First-principles data

crystal	space group	method	result
PdSn	Pnma	PBEsol	unit cell volume (Z = 4) 151.7 Å³; volume per atom 18.96 Å³
K2Ta2SeS3	P3m1	PET-OMat-S (machine-learned potential)	volume of the unit cell 167.0 Å³; number of atoms in the cell 8
SrLaSn$_{8}$	Amm2	PBEsol	volume of the conventional unit cell (20 atoms) 547.8 Å³; volume per atom 27.39 Å³
BaSrZrSnO$_{6}$	F$\bar{4}$3m	r²SCAN+rVV10	unit-cell volume 560.8 Å³; number of atoms in the cell 40
Ba2Ag	P-3m1	r²SCAN	unit cell volume (3 atoms) 158.1 Å³
spinel Sn$_{3}$N$_{4}$	Fd$\bar{3}$m	PBE	unit cell volume (56 atoms) 763.3 Å³
hexagonal GeO$_{2}$	-	LDA	unit-cell volume 113.5 Å³; number of formula units Z 3; volume per atom 12.61 Å³
Fe$_{2}$Co$_{3}$Ni$_{3}$	P4mm	MACE-MPA-0 (machine-learned potential)	unit cell volume 89.98 Å³; number of formula units Z 1